Simulation summary

Compound & Symmetry & Method & Result \\
\hline
Y$_2$Mo$_4$O$_{15}$ & P2$_1$/c, No. 14 & revPBE & cell volume 743.4 Å³; number of atoms in the cell 42; volume per atom 17.70 Å³ \\
AuReO$_4$ & I4$_1$/a, No. 88 & GGA-PBEsol & cell volume 325.5 Å³; number of formula units Z 4 \\
Cd3Zn2S3Se2 & R3m & mBEEF & cell volume (hexagonal axes) 741.2 Å³; number of formula units Z 3; volume per atom 24.71 Å³ \\
Y$_2$Cu$_2$O$_5$ & Pmmn, No. 59 & r2SCAN+U & cell volume 249.7 Å³; number of formula units Z 2 \\
Zr3Nb3CN5 & Cm & GGA-PBE & cell volume 278.4 Å³; number of formula units Z 2; volume per atom 11.60 Å³ \\
KAg2PS4 & I-42m & GGA-PBEsol & cell volume 351.2 Å³; number of atoms in the cell 16 \\
LaScAl$_2$O$_6$ & Fm$\bar{3}$m, No. 225 & SevenNet-l3i5 (machine-learned potential) & cell volume (Z = 4) 416.8 Å³ \\
potassium aluminium tetrafluoride (KAlF$_4$) & I$\bar{4}$m2, No. 119 & PET-OMAD-S (machine-learned potential) & cell volume (Z = 2) 186.5 Å³ \\